Computed values

HSE06+SOC predicts that p-type conduction in Cu2ZnIn2S5 (Cm, monoclinic) has a (S²σ/τ)_max at T = 300 K of 6.8 ×10¹⁰ W/(m K² s), a (S²σ/τ)_max at T = 600 K of 13 ×10¹⁰ W/(m K² s) and a (S²σ/τ)_max at T = 900 K of 24 ×10¹⁰ W/(m K² s).
HSE06+SOC gives n-type carriers in Li4(BH4)(NH2)3 (I2_13, cubic) a (S²σ/τ)_max at T = 300 K of 3.2 ×10¹⁰ W/(m K² s), a (S²σ/τ)_max at T = 600 K of 8.6 ×10¹⁰ W/(m K² s) and a (S²σ/τ)_max at T = 900 K of 14 ×10¹⁰ W/(m K² s).
r²SCAN+SOC predicts that n-type carriers in Cu2InGaS4 (I-4, tetragonal) (remark: The undoped crystal's own electrons and holes change the coefficient by 10 μV/K or more up to 10¹⁸ per cm³ at 900 K, and the second set's often at heavier doping and lower temperature too. Those values hang on the gap, and on giving electrons and holes the same relaxation time. r2SCAN usually makes a gap too narrow. HSE06 gives these bands a gap of 1.67 eV) has a (S²σ/τ)_max at T = 300 K of 1.4 ×10¹⁰ W/(m K² s), a (S²σ/τ)_max at T = 600 K of 3.9 ×10¹⁰ W/(m K² s) and a (S²σ/τ)_max at T = 900 K of 7.1 ×10¹⁰ W/(m K² s).
HSE06+SOC predicts that p-type conduction in zincblende GaN (F-43m, cubic) has a (S²σ/τ)_max at T = 300 K of 22 ×10¹⁰ W/(m K² s), a (S²σ/τ)_max at T = 600 K of 60 ×10¹⁰ W/(m K² s) and a (S²σ/τ)_max at T = 900 K of 100 ×10¹⁰ W/(m K² s).
r²SCAN+SOC gives holes in Ca4P2O (I4/mmm) a (S²σ/τ)_max at T = 300 K of 10 ×10¹⁰ W/(m K² s), a (S²σ/τ)_max at T = 600 K of 30 ×10¹⁰ W/(m K² s) and a (S²σ/τ)_max at T = 900 K of 48 ×10¹⁰ W/(m K² s).
HSE06+SOC predicts that p-type conduction in Ca2ZnSb2 (Cmc2_1, orthorhombic) has a (PF/τ)_max (300 K, abs(S) ≥ 100 μV/K) of 2.7 ×10¹⁰ W/(m K² s).
r²SCAN+SOC gives p-type conduction in MgZnPtO4 (Imma, orthorhombic) a (S²σ/τ)_max at T = 300 K of 5.8 ×10¹⁰ W/(m K² s), a (S²σ/τ)_max at T = 600 K of 15 ×10¹⁰ W/(m K² s) and a (S²σ/τ)_max at T = 900 K of 23 ×10¹⁰ W/(m K² s).
r²SCAN+SOC predicts that p-type conduction in Mg2TiSnO6 (R3, rhombohedral) has a (S²σ/τ)_max at T = 300 K of 30 ×10¹⁰ W/(m K² s), a (S²σ/τ)_max at T = 600 K of 38 ×10¹⁰ W/(m K² s) and a (S²σ/τ)_max at T = 900 K of 38 ×10¹⁰ W/(m K² s).
r²SCAN+SOC gives holes in Al2SnO4 (Ama2) a (S²σ/τ)_max at T = 300 K of 15 ×10¹⁰ W/(m K² s), a (S²σ/τ)_max at T = 600 K of 25 ×10¹⁰ W/(m K² s) and a (S²σ/τ)_max at T = 900 K of 28 ×10¹⁰ W/(m K² s).
r²SCAN+SOC gives p-type conduction in CaNb2O3(PO4)2 (C2/c, monoclinic) (remark: The holes are so heavy that they may hop rather than move in bands, which the calculation assumes) a (S²σ/τ)_max at T = 300 K of 4.6 ×10¹⁰ W/(m K² s).
r²SCAN+SOC gives n-type carriers in CdIn2GeN4 (I-42m, tetragonal) (remark: The undoped crystal's own electrons and holes change the coefficient by 10 μV/K or more up to 10¹⁸ per cm³ at 600 K and up to 10¹⁸ at 900 K, and the second set's often at heavier doping and lower temperature too. Those values hang on the gap, and on giving electrons and holes the same relaxation time. r2SCAN usually makes a gap too narrow. HSE06 gives these bands a gap of 1.16 eV) a (S²σ/τ)_max at T = 300 K of 0.99 ×10¹⁰ W/(m K² s), a (S²σ/τ)_max at T = 600 K of 2.8 ×10¹⁰ W/(m K² s) and a (S²σ/τ)_max at T = 900 K of 5.2 ×10¹⁰ W/(m K² s).
HSE06+SOC predicts that p-type conduction in Ag2BiScS4 (P2/m, monoclinic) has a (PF/τ)_max (300 K, abs(S) ≥ 100 μV/K) of 19 ×10¹⁰ W/(m K² s).
r²SCAN+SOC gives n-type carriers in V2WO8 (Cm, monoclinic) a (S²σ/τ)_max at T = 300 K of 11 ×10¹⁰ W/(m K² s), a (S²σ/τ)_max at T = 600 K of 23 ×10¹⁰ W/(m K² s) and a (S²σ/τ)_max at T = 900 K of 29 ×10¹⁰ W/(m K² s).
r²SCAN+SOC gives p-type conduction in Ca4BiSbO (I4mm, tetragonal) (remark: The undoped crystal's own electrons and holes change the coefficient by 10 μV/K or more up to 10¹⁸ per cm³ at 900 K, and the second set's often at heavier doping and lower temperature too. Those values hang on the gap, and on giving electrons and holes the same relaxation time. r2SCAN usually makes a gap too narrow. HSE06 gives these bands a gap of 1.09 eV) a (PF/τ)_max (300 K, abs(S) ≥ 100 μV/K) of 4.1 ×10¹⁰ W/(m K² s).
r²SCAN+SOC gives n-type carriers in Ca2TiO4 (Pnma, orthorhombic) a (S²σ/τ)_max at T = 300 K of 4.0 ×10¹⁰ W/(m K² s), a (S²σ/τ)_max at T = 600 K of 9.1 ×10¹⁰ W/(m K² s) and a (S²σ/τ)_max at T = 900 K of 13 ×10¹⁰ W/(m K² s).
HSE06+SOC gives p-type conduction in perovskite NaMgH3 a (S²σ/τ)_max at T = 300 K of 14 ×10¹⁰ W/(m K² s), a (S²σ/τ)_max at T = 600 K of 38 ×10¹⁰ W/(m K² s) and a (S²σ/τ)_max at T = 900 K of 60 ×10¹⁰ W/(m K² s).
HSE06+SOC predicts that electrons in BaAl4O7 (Pnma) has a (S²σ/τ)_max at T = 300 K of 2.6 ×10¹⁰ W/(m K² s) and a (S²σ/τ)_max at T = 900 K of 14 ×10¹⁰ W/(m K² s).
r²SCAN+SOC gives p-type conduction in Ca2BN2F (Pnma, orthorhombic) a (S²σ/τ)_max at T = 300 K of 4.8 ×10¹⁰ W/(m K² s), a (S²σ/τ)_max at T = 600 K of 11 ×10¹⁰ W/(m K² s) and a (S²σ/τ)_max at T = 900 K of 16 ×10¹⁰ W/(m K² s).
r²SCAN+SOC gives p-type conduction in Y3Pd2Si3 (Cmcm, orthorhombic) (remark: The undoped crystal's own electrons and holes change the coefficient by 10 μV/K or more up to 10²¹ per cm³ at 300 K, up to 10²¹ at 600 K and up to 10²¹ at 900 K, and the second set's often at heavier doping and lower temperature too. Those values hang on the overlap, and on giving electrons and holes the same relaxation time. HSE06 gives these bands no gap) a (S²σ/τ)_max at T = 600 K of 1.4 ×10¹⁰ W/(m K² s).
r²SCAN+SOC gives p-type conduction in RbNbB2O6 (Pmn2_1, orthorhombic) a (S²σ/τ)_max at T = 300 K of 20 ×10¹⁰ W/(m K² s), a (S²σ/τ)_max at T = 600 K of 31 ×10¹⁰ W/(m K² s) and a (S²σ/τ)_max at T = 900 K of 36 ×10¹⁰ W/(m K² s).
HSE06+SOC gives n-type carriers in SrInAsO (P6_3mc, hexagonal) a (PF/τ)_max (600 K, abs(S) ≥ 100 μV/K) of 4.7 ×10¹⁰ W/(m K² s) and a (PF/τ)_max (900 K, abs(S) ≥ 100 μV/K) of 10 ×10¹⁰ W/(m K² s).
HSE06+SOC predicts that electrons in AgBiZrS4 (Imma) has a (PF/τ)_max (300 K, abs(S) ≥ 100 μV/K) of 6.4 ×10¹⁰ W/(m K² s).
r²SCAN+SOC gives p-type conduction in TlCl2 (I4_1/a, tetragonal) (remark: The holes are so heavy that they may hop rather than move in bands, which the calculation assumes) a (S²σ/τ)_max at T = 300 K of 7.6 ×10¹⁰ W/(m K² s), a (S²σ/τ)_max at T = 600 K of 9.8 ×10¹⁰ W/(m K² s) and a (S²σ/τ)_max at T = 900 K of 12 ×10¹⁰ W/(m K² s).
r²SCAN+SOC predicts that p-type conduction in BaGaH5 (P2_1, monoclinic) has a (S²σ/τ)_max at T = 300 K of 3.8 ×10¹⁰ W/(m K² s), a (S²σ/τ)_max at T = 600 K of 9.6 ×10¹⁰ W/(m K² s) and a (S²σ/τ)_max at T = 900 K of 14 ×10¹⁰ W/(m K² s).